First-principles data

At the DFT-r2SCAN level, hexagonal CrN₂ (P6̄m2) (remark: signs depend on the cell's orientation) shows a second-harmonic coefficient (d22) of -50.9 pm/V.
According to DFT-r2SCAN, wurtzite CdS (P63mc) (remark: signs depend on the cell's orientation) has a second-harmonic coefficient (d33) of 12.9 pm/V and a second-harmonic coefficient (d31) of -6.69 pm/V.
At the DFT-r2SCAN level, Sr6Bi2O11 (P1) (remark: signs depend on the cell's orientation) shows a second-harmonic coefficient (d33) of 0.25 pm/V, a second-harmonic coefficient (d16) of 0.17 pm/V, a second-harmonic coefficient (d32) of 0.11 pm/V and a second-harmonic coefficient (d31) of -0.01 pm/V.
According to DFT-r2SCAN, Ba4SbAsO (I4mm) (remark: signs depend on the cell's orientation) has a second-harmonic coefficient (d33) of 38.0 pm/V and a second-harmonic coefficient (d31) of -17.2 pm/V.
According to DFT-r2SCAN, ZnGa2Se3S (P1) (remark: signs depend on the cell's orientation) has a second-harmonic coefficient (d14) of -29.7 pm/V, a second-harmonic coefficient (d32) of -2.84 pm/V, a second-harmonic coefficient (d23) of -2.57 pm/V, a second-harmonic coefficient (d31) of 2.31 pm/V, a second-harmonic coefficient (d13) of -2.02 pm/V and a second-harmonic coefficient (d22) of -1.89 pm/V.
According to DFT-r2SCAN, orthorhombic BeS₂Zn (Pmc2₁) (remark: signs depend on the cell's orientation) has a second-harmonic coefficient (d33) of 7.69 pm/V, a second-harmonic coefficient (d32) of -3.20 pm/V and a second-harmonic coefficient (d31) of -2.04 pm/V.
At the DFT-r2SCAN level, hexagonal InLuO₃ (P6₃cm) (remark: signs depend on the cell's orientation) shows a second-harmonic coefficient (d31) of -0.73 pm/V and a second-harmonic coefficient (d33) of 0.53 pm/V.
At the DFT-r2SCAN level, Sc2(SeO3)3·3H2O (R3c) (remark: signs depend on the cell's orientation) shows a second-harmonic coefficient (d33) of -2.89 pm/V, a second-harmonic coefficient (d31) of 0.78 pm/V and a second-harmonic coefficient (d22) of -0.20 pm/V.